{"compound": "Pb₂Y₂O₇", "space_group": "Fd3̄m, No. 227", "system": "temperature: 300, grain: 50", "method": "Boltzmann equation in PET-MAD, on a structure that the potential relaxed and DFT didn't", "average lattice thermal conductivity at 300 K for a grain size of 50 nm (BTE, machine-learning potential) [W/m-K]": 2.49}